1T-niobium disulphide (P-3m1, trigonal) by PBE+D3(BJ) -> volume of the conventional unit cell 54.79 Å³, number of formula units Z 1
Zn2SnO4 (Cmmm) by SevenNet-0 (machine-learned potential) -> volume of the conventional unit cell (Z = 2) 171.4 Å³, volume per atom 12.24 Å³
Zr2S (P-3m1, trigonal) by HSE12s -> volume of the unit cell (Z = 1) 60.01 Å³
ThC12 (Fm-3m, cubic) by r²SCAN -> cell volume V 388.7 Å³, number of atoms in the cell 52